First-principles data

crystal	space group	functional	result	observed
Nb3Pt	Fm-3m	r2SCAN	shear modulus 76 GPa; Young's modulus 205 GPa	-
C26H30Co2N16O6	P-1	r2SCAN+rVV10	shear modulus 6.9 GPa; Young's modulus 18.5 GPa; Poisson ratio 0.33; density 1.69 g/cm³; hydrostatic bulk modulus 16.0 GPa; universal anisotropy index 2.3	-
Sc6SnGe2Te3	C2/m	r2SCAN	shear modulus 41.0 GPa; Young's modulus 103 GPa; Poisson ratio 0.25; density 5.24 g/cm³; hydrostatic bulk modulus 68.2 GPa; universal anisotropy index 0.62	-
Ca3Mg2Sb4	C2/m	r2SCAN+rVV10	shear modulus 22.7 GPa; Young's modulus 57.0 GPa; Poisson ratio 0.26; density 4.22 g/cm³; hydrostatic bulk modulus 38.1 GPa; universal anisotropy index 0.79	-
Ta2GaC MAX phase	-	r2SCAN	shear modulus 122 GPa; Young's modulus 307 GPa	-
rhombohedral Bi	R-3m	r2SCAN	shear modulus 13.9 GPa; Young's modulus 35.9 GPa	shear modulus = 12.75 GPa (A7, 298 K), Young's modulus = 31.716 GPa (polycrystal)
TaMo5	Cmmm	r2SCAN	shear modulus 121 GPa; Young's modulus 314 GPa; Poisson ratio 0.30; density 11.4 g/cm³; hydrostatic bulk modulus 262 GPa; universal anisotropy index 0.27	-
Cs4HgGa12Sb6P4	R3	r2SCAN	shear modulus 32 GPa; Young's modulus 78 GPa	-